Simulation summary

CHGNet 0.3.0 (machine-learned potential) predicts that Ba2FeNbO6 (P4/mmm) has a unit cell volume (Z = 1) of 140.2 Å³.

DFT (r2SCAN) gives Ge4C (No. 160) a unit cell volume (hexagonal axes) of 552.3 Å³ and a number of atoms in the cell of 30.

DFT (LDA) gives Sn2InAu (No. 164) a unit cell volume of 99.69 Å³ and a number of formula units Z of 1.

PET-OMAD-S (machine-learned potential) gives L12 titanium trialuminide (No. 221) a unit cell volume of 61.56 Å³ and a number of formula units Z of 1.

DFT (r2SCAN) predicts that Fe3MnBAs2 (No. 84) has a unit cell volume (Z = 4) of 350.0 Å³.

DFT (r2SCAN) gives AgNa2Cl3 (No. 71) a unit cell volume of 261.3 Å³, a number of atoms in the cell of 12 and a volume per atom of 21.78 Å³.

DFT (PBEsol) predicts that Al3BSb3As (Amm2) has a unit cell volume (Z = 2) of 393.9 Å³ and a volume per atom of 24.62 Å³.

r²SCAN+rVV10 predicts that Sn2Sb2Se5 (No. 164) has a unit cell volume (Z = 1) of 243.2 Å³.

DFT (PBEsol) predicts that LiICl2 (No. 166) (remark: doubtful: it relaxed to a cell whose proportions differ from the given one's by over 8%) has a unit cell volume (hexagonal axes, Z = 3) of 399.1 Å³.

r²SCAN+U gives PuYSrO6 (No. 163) a unit cell volume of 289.3 Å³ and a number of formula units Z of 2.

DFT (r2SCAN) predicts that CoTcB (No. 62) has a unit cell volume of 116.9 Å³ and a number of atoms in the cell of 12.

rVV10 predicts that GeSnN2 (R-3m) has a unit cell volume (hexagonal axes) of 163.7 Å³ and a number of formula units Z of 3.